DFT results

With HSE06, we obtain for the AgSrSF(102) surface in P4/nmm (AgF-terminated, with S beneath, from the bulk band edges) a surface ionization energy of 5.07 eV.